Computed values

Formula  Symmetry  Theory  Remark  Result
ScTi8Cl18  #1  r²SCAN+U+rVV10  -  volume of the unit cell (Z = 1) 619.9 Å³
SnSi4Ge2C  Cm  GFN1-xTB (tight binding)  -  unit cell volume 321.0 Å³; number of formula units Z 2
Ta2Al5Co  #65  EAM (force field)  not the ground state; doubtful: it relaxed to a cell whose proportions differ from the given one's by over 8%  unit cell volume (Z = 2) 256.6 Å³
Mn2Pd9I  #115  r2SCAN meta-GGA  -  unit cell volume 402.0 Å³; number of formula units Z 2
scandium niobate  #12  MACE-MPA-0 (machine-learned potential)  -  cell volume (24 atoms) 341.7 Å³; volume per atom 14.24 Å³
Hf3C2N  #139  AM05  -  volume of the unit cell (12 atoms) 143.7 Å³; volume per atom 11.97 Å³
Ni4AgCuSb2  Pm  PET-OMat-S (machine-learned potential)  -  cell volume 115.4 Å³; number of atoms in the cell 8
nickel selenate  #63  r²SCAN+U  -  unit cell volume 280.6 Å³; number of formula units Z 4
BaCoTeO6  P312  r²SCANh  -  cell volume V (9 atoms) 128.2 Å³; volume per atom 14.24 Å³
LaCoCuSi2  #129  PET-OMat-S (machine-learned potential)  -  unit cell volume 165.5 Å³; number of atoms in the cell 10
L11 PtCu  #166  r2SCAN meta-GGA  -  unit-cell volume (hexagonal axes, Z = 3) 81.66 Å³
Zn6S5Se  P-4m2  PET-OMAD-S (machine-learned potential)  -  unit-cell volume 236.6 Å³; number of atoms in the cell 12
Co6Pd5  #2  r2SCAN meta-GGA  -  unit cell volume (11 atoms) 143.7 Å³; volume per atom 13.06 Å³
Ni3Cu2Co2  #12  DFT (PBEsol)  -  conventional cell volume 148.8 Å³; number of atoms in the cell 14
NaAgMgSnO4  #14  r²SCAN+rVV10  -  cell volume V (Z = 4) 390.1 Å³
calcium oxide  #63  SCAN  -  volume of the unit cell 238.7 Å³; number of formula units Z 8; volume per atom 14.92 Å³
SrLa3Ga6  Amm2  r2SCAN meta-GGA  -  volume of the conventional unit cell 523.6 Å³; number of atoms in the cell 20
TiV4CrGa2  P42/mcm  r2SCAN meta-GGA  -  unit-cell volume 229.3 Å³; number of atoms in the cell 16
Ag2TeS3  #9  r2SCAN meta-GGA  -  volume of the conventional unit cell 567.9 Å³; number of formula units Z 4
LiPaN2  #166  rev-vdW-DF2  -  cell volume V (hexagonal axes) 436.3 Å³; number of atoms in the cell 36
cadmium diphosphide  #33  AM05  -  unit-cell volume (12 atoms) 276.2 Å³; volume per atom 23.02 Å³
Ti3PtB4  #47  PET-OMat-S (machine-learned potential)  -  volume of the unit cell 82.71 Å³; number of formula units Z 1; volume per atom 10.34 Å³
SbS2  #15  DFT (PBE)  -  conventional cell volume 608.6 Å³; number of atoms in the cell 24
Ag3BiO3  I41  r2SCAN meta-GGA  -  conventional cell volume 1790 Å³; number of formula units Z 16